Crystal  Symmetry  System  Theory  Remark  Result
GaAlN2  P3m1  holes  HSE06+SOC  -  maximum PF/τ at 300 K with a Seebeck coefficient of at least 100 μV/K in magnitude 12 ×10¹⁰ W/(m K² s)
RbAg₃S₂  C2/m  conduction-band electrons  r²SCAN+SOC  The undoped crystal's own electrons and holes change the coefficient by 10 μV/K or more up to 10¹⁸ per cm³ at 600 K and up to 10¹⁹ at 900 K, and the second set's often at heavier doping and lower temperature too. Those values hang on the gap, and on giving electrons and holes the same relaxation time. r2SCAN usually makes a gap too narrow. HSE06 gives these bands a gap of 1.15 eV  largest ratio of power factor to scattering time at 300 K 1.9 ×10¹⁰ W/(m K² s); largest ratio of power factor to scattering time at 600 K 5.2 ×10¹⁰ W/(m K² s); largest ratio of power factor to scattering time at 900 K 9.4 ×10¹⁰ W/(m K² s)